Computed values

single-layer molybdenum ditelluride contacted by tantalum diselenide by r2SCAN+rVV10 => rigid work of separation 0.342 J/m2, height of the monolayer above the substrate surface 3.46 Å, work function Φ of the contact 5.620 eV, vacuum level shift on adding the 2D layer -0.558 eV
monolayer Bi2Se3 on TiN(100) by r2SCAN+rVV10 => rigid work of separation 0.782 J/m2, height of the monolayer above the substrate surface 2.91 Å, work function Φ of the contact 2.83 eV, vacuum level shift on adding the 2D layer 1.57 eV
single-layer phosphorene contacted by Pt<sub>3</sub>Sn(111) by r2SCAN+rVV10 (remark: the sheet didn't stay whole) => rigid work of separation 2.298 J/m2, height of the monolayer above the substrate surface 2.346 Å, work function Φ of the contact 5.219 eV, vacuum level shift on adding the 2D layer -0.603 eV
single-layer tin selenide contacted by titanium(0001) by r2SCAN+rVV10 (remark: the sheet didn't stay whole) => rigid work of separation 4.507 J/m2, work function Φ of the contact 4.594 eV, vacuum level shift on adding the 2D layer -0.048 eV
single-layer molybdenum disulfide contacted by titanium nitride (100) by r2SCAN+rVV10 => rigid work of separation 0.733 J/m2, height of the monolayer above the substrate surface 2.912 Å, work function Φ of the contact 2.896 eV, vacuum level shift on adding the 2D layer 1.451 eV
single-layer tungsten diselenide contacted by Ta<sub>2</sub>Se by r2SCAN+rVV10 => rigid work of separation 0.354 J/m2, height of the monolayer above the substrate surface 3.352 Å, work function Φ of the contact 3.758 eV, vacuum level shift on adding the 2D layer 0.159 eV
monolayer GaSe on TaC(100) by r2SCAN+rVV10 => rigid work of separation 0.644 J/m2, height of the monolayer above the substrate surface 2.92 Å, work function Φ of the contact 3.67 eV, vacuum level shift on adding the 2D layer 0.0791 eV
single-layer gallium selenide contacted by tungsten(110) by r2SCAN+rVV10 (remark: the sheet didn't stay whole) => rigid work of separation 2.191 J/m2, height of the monolayer above the substrate surface 2.387 Å, work function Φ of the contact 4.996 eV, vacuum level shift on adding the 2D layer -0.316 eV
single-layer palladium diselenide contacted by iridium(100) by r2SCAN+rVV10 (remark: the sheet didn't stay whole) => rigid work of separation 4.224 J/m2, height of the monolayer above the substrate surface 1.935 Å, work function Φ of the contact 5.743 eV, vacuum level shift on adding the 2D layer -0.462 eV
single-layer molybdenum ditelluride contacted by chromium(110) by r2SCAN+rVV10 => rigid work of separation 1.65 J/m2, height of the monolayer above the substrate surface 2.46 Å, work function Φ of the contact 4.92 eV, vacuum level shift on adding the 2D layer -0.584 eV
single-layer bismuth selenide contacted by chromium(110) by r2SCAN+rVV10 (remark: the sheet didn't stay whole) => rigid work of separation 4.83 J/m2, height of the monolayer above the substrate surface 1.88 Å, work function Φ of the contact 4.94 eV, vacuum level shift on adding the 2D layer 0.0288 eV
single-layer tin diselenide contacted by titanium(10-10) by r2SCAN+rVV10 (remark: the sheet didn't stay whole) => rigid work of separation 7.140 J/m2, height of the monolayer above the substrate surface 1.282 Å, work function Φ of the contact 4.016 eV, vacuum level shift on adding the 2D layer 1.538 eV
monolayer MoSe2 on ZrSiTe by r2SCAN+rVV10 => rigid work of separation 0.297 J/m2, height of the monolayer above the substrate surface 3.56 Å, work function Φ of the contact 4.90 eV, vacuum level shift on adding the 2D layer 0.0565 eV